Simulation summary

Formula & Space group & Theory & Result \\
\hline
Sc8Ge3SeS4 & R-3m & r2SCAN & plasma frequency 3.74 eV; rms Fermi velocity 6.57 ×10⁵ m/s; resistivity times mean free path 23.3 ×10⁻¹⁶ Ω m² \\
Au$_2$Cu$_2$ZrMg$_2$Sc & P$\bar{4}$m2 & r2SCAN & plasma frequency 4.71 eV; rms Fermi velocity 4.93 ×10⁵ m/s; resistivity times mean free path 11.8 ×10⁻¹⁶ Ω m²; lowest plasma frequency 4.67 eV; highest plasma frequency 4.80 eV; resistivity times mean free path along best axis 11.6 ×10⁻¹⁶ Ω m² \\
CrNiCuO$_4$ & Imma & r2SCAN+U & plasma frequency 1.50 eV; rms Fermi velocity 1.66 ×10⁵ m/s; resistivity times mean free path 41.0 ×10⁻¹⁶ Ω m²; lowest plasma frequency 0.83 eV; highest plasma frequency 1.97 eV; resistivity times mean free path along best axis 28.0 ×10⁻¹⁶ Ω m² \\
SrBaAs$_6$ & Cm & r2SCAN+rVV10 & plasma frequency 0.96 eV; rms Fermi velocity 3.77 ×10⁵ m/s; resistivity times mean free path 211 ×10⁻¹⁶ Ω m²; lowest plasma frequency 0.50 eV; highest plasma frequency 1.34 eV; resistivity times mean free path along best axis 114 ×10⁻¹⁶ Ω m² \\
ZrSc$_3$N$_4$ & Cmmm & r2SCAN & plasma frequency 5.07 eV; rms Fermi velocity 8.62 ×10⁵ m/s; resistivity times mean free path 16.7 ×10⁻¹⁶ Ω m²; lowest plasma frequency 4.92 eV; highest plasma frequency 5.15 eV; resistivity times mean free path along best axis 16.2 ×10⁻¹⁶ Ω m² \\
AlNi$_5$Sc$_4$ & P4/mmm & r2SCAN & plasma frequency 5.08 eV; rms Fermi velocity 4.94 ×10⁵ m/s; resistivity times mean free path 9.94 ×10⁻¹⁶ Ω m²; lowest plasma frequency 3.38 eV; highest plasma frequency 5.74 eV; resistivity times mean free path along best axis 8.22 ×10⁻¹⁶ Ω m² \\
Pd$_2$Mg$_4$Ca & P4$_2$/mnm & r2SCAN & plasma frequency 5.53 eV; rms Fermi velocity 7.66 ×10⁵ m/s; resistivity times mean free path 13.2 ×10⁻¹⁶ Ω m²; lowest plasma frequency 5.25 eV; highest plasma frequency 6.06 eV; resistivity times mean free path along best axis 11.2 ×10⁻¹⁶ Ω m² \\
GaIr$_3$La$_3$ & Cmcm & r2SCAN & plasma frequency 2.74 eV; rms Fermi velocity 3.96 ×10⁵ m/s; resistivity times mean free path 27.2 ×10⁻¹⁶ Ω m²; lowest plasma frequency 1.70 eV; highest plasma frequency 3.64 eV; resistivity times mean free path along best axis 16.2 ×10⁻¹⁶ Ω m² \\